Calculations on InMoIr2 in P4/mmm with PBEsol yield an elastic modulus C13 of 173.8 GPa, an elastic modulus C33 of 361.1 GPa, an elastic modulus C44 of 102.0 GPa, a Hill-averaged Poisson ratio of 0.301, a polycrystalline longitudinal elastic wave velocity v_l of 5.012 km s⁻¹ and a transverse elastic wave velocity in the polycrystal of 2.675 km s⁻¹.
Calculations on TaPd₆Sn in P4/mmm with r²SCAN yield a wavelength of the dip in R(λ) of 600 nm and a reflectance R(λ_dip) of 58 %.
Calculations on HfZrMoPt in P4mm with r²SCAN yield a CIELAB lightness L* of 79, a color coordinate a* of -1, a CIE 1976 b* coordinate of 0.00 and a metric chroma C*_ab of 1.
Calculations on Br on Se's site in RhSbSe in P213 with HSE06 (remark: further charges may be stable) yield a trap level E_t − E_v (+/0) of 1.14 eV and a trap depth E_c − E_t (+/0) of 0.05 eV.
With r²SCAN with HSE06 band edges, we obtain for V_Ag in AgCuAl₂S₄ in I-42m a trap level E_t − E_v (0/-) of 0.25 eV and a trap depth E_c − E_t (0/-) of 2.33 eV.
With r²SCAN+rVV10, we obtain for Ba₅Sb₂P in C2/c an atomic volume of 42.4 Å3/atom.
With PBEsol, we obtain for AgCuGa₂SeSTe₂ in P1 (remark: doubtful: the gap is so narrow that the bands may be inverted) an electron effective mass of 0.04 m0.
Calculations on neutral Ga_As (site 2 of 2) in Ga₃Al₃P₄As₂ in Cm (36-atom host supercell, chemical potentials taken from the elemental phases) with r²SCAN yield a defect formation energy of 3.02 eV.
With r²SCAN+rVV10, we obtain for ordered In₀.₂₅Al₀.₇₅Sb in P-43m an equilibrium crystal shape (ECS) elongation of 1, a flatness of the Wulff polyhedron of 1, an average surface energy of the equilibrium crystal shape of 0.72 J/m2, an energy of formation of a 5 nm nanocrystal of -0.047 eV per atom and a particle sphericity from the Wulff construction of 0.93.
With r²SCAN+rVV10, we obtain for AsP in R-3m a phonon free energy at 50 K of 39 meV atom⁻¹, a phonon free energy at 100 K of 36 meV atom⁻¹, a phonon free energy at 200 K of 20 meV atom⁻¹, a phonon free energy at 298 K of -5 meV atom⁻¹, a phonon free energy at 600 K of -126 meV atom⁻¹ and a phonon free energy at 1000 K of -344 meV atom⁻¹.
Calculations on ordered HfIn₀.₅Al₀.₅ in P4/mmm with r²SCAN yield a zz component of the Hf electric-field-gradient tensor in its principal axis system of 13.5 ×10²¹ V/m², an asymmetry parameter of the electric field gradient at Hf of 0.18, a magnitude of e²qQ/h at the Hf site of 1100 MHz, a position of the highest-frequency peak in the hafnium NQR spectrum of 235 MHz, a zz component of the In electric-field-gradient tensor in its principal axis system of -13.2 ×10²¹ V/m² and an asymmetry parameter of the electric field gradient at In of 0.00.
With r²SCAN, we obtain for Ca2MnRh2 in C2/c a 3d-projected local density of states at the Fermi level per eV per calcium atom of 0.20, a 3d-projected local density of states at the Fermi level per eV per manganese atom of 0.22 and a 4d-projected local density of states at the Fermi level per eV per rhodium atom of 0.39.